Task: estimate the r2SCAN meta-GGA result for HfPd9In2 in P4/mmm.
Answer: perceptual lightness L* 84, CIE a* -7, yellowness (b*) 1 and CIELAB chroma C* 7

Q: What does r2SCAN meta-GGA give for SrMg₈Zn₄ in I4/mmm, tetragonal?
A: The perceptual lightness L* is 91, the CIE a* is 0.00, the yellowness (b*) is 1 and the CIELAB chroma C* is 1.

Q: What does r2SCAN meta-GGA give for CaAg₃Zn₈ in P3m1, trigonal?
A: The perceptual lightness L* is 86, the CIE a* is 1, the yellowness (b*) is -1 and the CIELAB chroma C* is 1.

Task: estimate the r2SCAN meta-GGA result for ScWMn4 in F-43m.
Answer: perceptual lightness L* 79, CIE a* 0.00, yellowness (b*) 2 and CIELAB chroma C* 2

Task: estimate the r2SCAN meta-GGA result for LaNiPdGa in R3m, rhombohedral.
Answer: perceptual lightness L* 80, CIE a* -1, yellowness (b*) 4 and CIELAB chroma C* 4

Q: What does r2SCAN meta-GGA give for MgNi₆Al₈ in R3̄, rhombohedral?
A: The perceptual lightness L* is 72, the CIE a* is -2, the yellowness (b*) is 6 and the CIELAB chroma C* is 6.

Q: What does r2SCAN meta-GGA give for TiCoSi in P6̄2m, hexagonal?
A: The perceptual lightness L* is 79, the CIE a* is 0.00, the yellowness (b*) is 1 and the CIELAB chroma C* is 1.

Q: What does r2SCAN meta-GGA give for La2Cu4ZnGe3 in P-4m2?
A: The perceptual lightness L* is 74, the CIE a* is 2, the yellowness (b*) is 0.00 and the CIELAB chroma C* is 2.